Computed values

r2SCAN+rVV10 run on Hf2S(0001)/hexagonal CuAlO2(10-10) stack (remark: this method failed a lab check: work of separation) finished: work of separation = 3.32 J/m^2
r2SCAN+rVV10 run on Nb2AlC(0001)/hexagonal GaN(10-10) stack (remark: this method failed a lab check: work of separation) finished: work of separation = 3.74 J/m^2
r2SCAN+rVV10 run on F-43m InSb(110) on P-4m2 InGaSb2(100) [zincblende (110)], fit 3 finished: work of separation = 0.69 J/m^2, shortest interatomic distance across the interface = 2.62 Å, interface dipole energy = -0.13 eV
r2SCAN+rVV10 run on tetragonal HfO2(001)/monoclinic HfZrO4(001) [ferroelectric hafnia (100)] stack finished: work of separation = 3.67 J/m^2, shortest interatomic distance across the interface = 2.13 Å, interface dipole potential = 0.0415 eV
r2SCAN+rVV10 run on MgPd(100)/Zn2SiO4(11-20) stack (remark: this method failed a lab check: work of separation) finished: work of separation = 1.94 J/m^2
r2SCAN+rVV10 run on Ca4P2O(101)/orthorhombic SrZrO3(010) stack finished: work of separation = 1.68 J/m^2, shortest interatomic distance across the interface = 2.34 Å, interface dipole potential = -0.08 eV
r2SCAN+rVV10 run on P-3m1 Ta2C(0001) on R-3m RbHoO2(0001) (remark: this method failed a lab check: work of separation) finished: work of separation = 0.49 J/m^2
r2SCAN+rVV10 run on P63mc BeO(11-20) on F-43m GaSb(110) finished: work of separation = 0.207 J/m^2, shortest interatomic distance across the interface = 3.10 Å, interface dipole potential = 0.0315 eV
r2SCAN+rVV10 run on TaO2(100)/Au(111) stack finished: work of separation = 0.77 J/m^2, shortest interatomic distance across the interface = 2.58 Å, Φ(TaO2) − Φ(Au) = -0.90 eV
r2SCAN+rVV10 run on MgB4(100)/rhombohedral MoS2(0001) stack finished: work of separation = 0.561 J/m^2, shortest interatomic distance across the interface = 2.61 Å, interface dipole potential = -0.864 eV
r2SCAN+rVV10 run on LaSe(100)/InGaZnO4(11-20) stack (remark: this method failed a lab check: work of separation) finished: work of separation = 1.73 J/m^2
r2SCAN+rVV10 run on Cr(110) coating on TiO2(101) (anatase structure) (remark: this method failed a lab check: a work of adhesion's change between two substrates) finished: work of separation = 1.75 J/m^2, Wad (capped at 2γ_metal) = 1.75 J/m^2, wetting angle θ = 116 deg
r2SCAN+rVV10 run on W(110) coating on Li3PO4(010) (lithiophosphate type) (remark: this method failed a lab check: a work of adhesion's change between two substrates) finished: work of separation = 0.70 J/m^2, Wad (capped at 2γ_metal) = 0.70 J/m^2, wetting angle θ = 145 deg
r2SCAN+rVV10 run on P42/mnm IrO2(100) on Pnma Pt2Ge3(100) finished: work of separation = 2.60 J/m^2, shortest interatomic distance across the interface = 1.81 Å, Φ(IrO2) − Φ(Pt2Ge3) = 1.26 eV
r2SCAN+rVV10 run on Co2MnGe(100)/SrTiO3(100) stack, lattice match 2 (remark: this method failed a lab check: work of separation) finished: work of separation = 2.87 J/m^2
r2SCAN+rVV10 run on Na2Se(110)/InOF(011) stack finished: work of separation = 0.993 J/m^2, shortest interatomic distance across the interface = 2.18 Å, interface dipole potential = -0.917 eV
r2SCAN+rVV10 run on RuO2(110)/TaSi2(0001) stack, lattice match 2 finished: work of separation = 3.22 J/m^2, shortest interatomic distance across the interface = 1.70 Å, Φ(RuO2) − Φ(TaSi2) = 1.20 eV
r2SCAN+rVV10 run on Pa-3 PdAs2(100) on I4/m Ti4O5(100) finished: work of separation = 2.10 J/m^2, shortest interatomic distance across the interface = 2.40 Å, Φ(PdAs2) − Φ(Ti4O5) = 2.29 eV
r2SCAN+rVV10 run on Fd-3m Ge(110) on Pnma ScAlO3(100) finished: work of separation = 0.99 J/m^2, shortest interatomic distance across the interface = 1.91 Å, interface dipole potential = 0.96 eV
r2SCAN+rVV10 run on Ni(111) coating on N-ended TaN(11−21) (ε-TaN structure) finished: work of separation = 3.18 J/m^2, Wad (capped at 2γ_metal) = 3.18 J/m^2, wetting angle θ = 73 deg, interface distance d_int = 1.06 Å
r2SCAN+rVV10 run on I4/mcm Pt3Ge(101) on R-3c AlF3(0001) (remark: this method failed a lab check: work of separation) finished: work of separation = 0.49 J/m^2
r2SCAN+rVV10 run on PbF2(110)/InAs(110) stack finished: work of separation = 0.765 J/m^2, shortest interatomic distance across the interface = 2.14 Å, interface dipole potential = -1.07 eV
r2SCAN+rVV10 run on CuPd(110) on PtSi(210) (MnP structure) (remark: this method failed its lab check) finished: work of separation = 3.08 J/m^2, Wad (capped at 2γ_metal) = 3.08 J/m^2, wetting angle θ = 55 deg
r2SCAN+rVV10 run on Ru(0001) coating on LaAlO3(11−20) (rhombohedral perovskite type) (remark: this method failed a lab check: a work of adhesion's change between two substrates) finished: work of separation = 1.47 J/m^2, Wad (capped at 2γ_metal) = 1.47 J/m^2, wetting angle θ = 123 deg